baddeleyite-type titanium(IV) oxide (P21/c, #14) by r²SCANh -> volume of the conventional unit cell (Z = 4) 115.0 Å³
BaCa3S4 (Cmmm, #65) by PBEsol -> volume of the conventional unit cell 395.7 Å³, number of formula units Z 2
ZrWSi2 (Pmmm, #47) by MACE-MPA-0 (machine-learned potential) -> volume of the conventional unit cell (4 atoms) 63.65 Å³, volume per atom 15.91 Å³
Zr3Ir2Zn (Pmma, #51) by r2SCAN -> volume of the conventional unit cell 216.7 Å³, number of formula units Z 2, volume per atom 18.06 Å³
Zn2Sn2Sb3P (C2, #5) by r2SCAN -> volume of the conventional unit cell (16 atoms) 464.5 Å³
CdNiO2 (P3m1) by MACE-MPA-0 (machine-learned potential) (remark: doubtful: it relaxed to a cell whose proportions differ from the given one's by over 8%) -> volume of the conventional unit cell 57.97 Å³, number of formula units Z 1
Ta2IrAl3 (P63/mmc, #194) by mBEEF -> volume of the conventional unit cell (12 atoms) 179.2 Å³, volume per atom 14.94 Å³
TlInPAs (Pmm2, #25) by PBE -> volume of the conventional unit cell (Z = 1) 116.6 Å³
RbLiHgSe2 (I-4m2) by LDA -> volume of the conventional unit cell 246.8 Å³, number of formula units Z 2
La3BiO6 (P21/m) by HSE06 -> volume of the conventional unit cell 368.8 Å³, number of atoms in the cell 20
LuGe3 (Cmcm, #63) by r²SCAN+SOC -> volume of the conventional unit cell (16 atoms) 312.9 Å³, volume per atom 19.56 Å³
LaLu5Ru4Ni2 (I4/mmm, #139) by PET-OMat-S (machine-learned potential) -> volume of the conventional unit cell (Z = 2) 453.5 Å³, volume per atom 18.90 Å³